DFT results

monoclinic Au1 Ca1 P1 Sr1 (#8) by PET-OMat-S (machine-learned potential) → unit cell volume 479.5 Å³, number of atoms in the cell 16, volume per atom 29.97 Å³
CsF (F-43m) by r²SCAN → unit cell volume 284.0 Å³, number of atoms in the cell 8